MgPdWO$_6$ (P312, No. 149) was studied in r2SCAN, where its unit cell volume (Z = 1) equals 100.1 Å³.
Within SevenNet-0 (machine-learned potential), TiNb$_5$Co$_{16}$Al$_2$ (Fmmm, No. 69) is found to have a unit cell volume (96 atoms) of 1190 Å³.
Within SevenNet-l3i5 (machine-learned potential), RhNiCu$_2$Al$_4$ (Amm2, No. 38) (remark: doubtful: it relaxed to a cell whose proportions differ from the given one's by over 8%) is found to have a volume of the unit cell (16 atoms) of 212.1 Å³.
BaBiBO$_4$ (barium bismuth oxyborate) (C2/m, No. 12) was studied in SevenNet-l3i5 (machine-learned potential), where its cell volume V equals 456.5 Å³ and its number of formula units Z equals 4.
Within r2SCAN, Bi2In2PdAg (F222) is found to have a cell volume V (24 atoms) of 566.8 Å³ and a volume per atom of 23.62 Å³.
GeSn$_4$SeTe$_4$ (I4mm, No. 107) was studied in PBE, where its volume of the unit cell equals 625.5 Å³ and its number of formula units Z equals 2.
Within HSE06, Pb$_8$SSe$_7$ (P$\bar{6}$m2, No. 187) is found to have a unit-cell volume of 568.6 Å³ and a number of atoms in the cell of 16.
KHf$_4$Nb$_2$N$_9$ (C2, No. 5) was studied in revTPSS, where its volume of the unit cell (32 atoms) equals 501.8 Å³.
Within r²SCAN+rVV10, NbIO$_6$ (R$\bar{3}$, No. 148) is found to have a volume of the conventional unit cell (hexagonal axes) of 290.4 Å³ and a number of atoms in the cell of 24.
Co$_2$PtSi$_6$ (Immm, No. 71) was studied in PBEsol, where its cell volume V equals 243.7 Å³, its number of atoms in the cell equals 18 and its volume per atom equals 13.54 Å³.
Within PBEsol, Y$_3$Mg$_2$Al (P$\bar{3}$m1, No. 164) is found to have a cell volume (Z = 1) of 150.1 Å³.
Within r2SCAN, Zr$_2$TaRu$_6$In$_3$ (Cmmm, No. 65) is found to have a unit-cell volume (24 atoms) of 397.6 Å³.
Within PET-OMat-S (machine-learned potential), Mg$_2$AgAu$_4$ (I4/mmm, No. 139) is found to have a cell volume (Z = 2) of 270.5 Å³.
Within MACE-MPA-0 (machine-learned potential), ZnGa$_2$Te$_2$Se$_2$ (C2, No. 5) is found to have a unit cell volume (Z = 2) of 399.8 Å³ and a volume per atom of 28.56 Å³.
K$_2$Pd$_2$Sn (R$\bar{3}$m, No. 166) was studied in r²SCAN+rVV10, where its volume of the unit cell (hexagonal axes) equals 553.0 Å³ and its number of formula units Z equals 3.
Within PBE+D3(BJ), CuAu-ordered AlGaAs$_2$ (P$\bar{4}$m2, No. 115) is found to have a unit cell volume of 91.32 Å³ and a number of formula units Z of 1.
Within PET-OMat-S (machine-learned potential), HfTiRh$_6$ (P4/mmm, No. 123) is found to have a unit-cell volume of 118.2 Å³, a number of formula units Z of 1 and a volume per atom of 14.78 Å³.
Within optB88-vdW, Cs$_2$PbBrI$_3$ (Immm, No. 71) is found to have a cell volume (14 atoms) of 724.4 Å³.
Ra4CaCu2O6(CO3) (Amm2) was studied in r²SCAN+U, where its conventional cell volume (Z = 2) equals 571.9 Å³ and its volume per atom equals 16.82 Å³.
TlPSSe$_2$ (Immm, No. 71) was studied in LDA (remark: doubtful: it relaxed to a cell whose proportions differ from the given one's by over 8%), where its unit-cell volume (Z = 4) equals 476.1 Å³.
Ta$_7$B$_2$ (Cmmm, No. 65) was studied in r2SCAN, where its volume of the conventional unit cell equals 270.7 Å³, its number of atoms in the cell equals 18 and its volume per atom equals 15.04 Å³.
Within r2SCAN, ZrTi3 (P63/mmc) is found to have a conventional cell volume (8 atoms) of 150.8 Å³ and a volume per atom of 18.85 Å³.
cubic rubidium cadmium trichloride was studied in PET-OMAD-S (machine-learned potential), where its unit cell volume equals 138.5 Å³ and its number of atoms in the cell equals 5.
Within r2SCAN, YInS$_2$ (R$\bar{3}$m, No. 166) is found to have a cell volume V (hexagonal axes, 12 atoms) of 309.1 Å³.